Simulation summary

HISS predicts that Fe₃ZnY₂ (R-3m) (remark: another spin order may be lower) has a total magnetic moment of 7.64 μB per formula unit.

DFT (r2SCAN) gives SnEuTeO₆ (P312) a total magnetic moment of 0.00 μB per formula unit.

DFT-PBE gives CrMnGeC (P63mc) a total magnetic moment of 1.02 μB per formula unit.

DFT (r2SCAN) predicts that MnCdTe₂ (P-3m1) (remark: another spin order may be lower) has a total magnetic moment of 5.00 μB per formula unit.

DFT (r2SCAN) gives Zr3MoN6 (Pnma) a total magnetic moment of 0.00 μB per formula unit.

r2SCAN+rVV10 gives NiAs-type CrS a total magnetic moment of 0.00 μB per formula unit.

DFT (r2SCAN) predicts that ScB₁₂H₁₂ (C2/c) has a total magnetic moment of 0.00 μB per formula unit.

DFT (r2SCAN) predicts that ZrRhSn (Pnma) has a total magnetic moment of 0.00 μB per formula unit.

PBE+U gives Ti₃MnO₄F₆ (Fm-3m) a total magnetic moment of 0.00 μB per formula unit.

DFT (r2SCAN) predicts that Cu₃Cl₄ (I-42m) has a total magnetic moment of 0.99 μB per formula unit.

DFT (r2SCAN) predicts that Mo6O3Br8 (Pm-3m) has a total magnetic moment of 2.00 μB per formula unit.

r2SCAN+rVV10 predicts that CdAl₂Co₄Mn (Pmmm) (remark: another spin order may be lower) has a total magnetic moment of 6.35 μB per formula unit.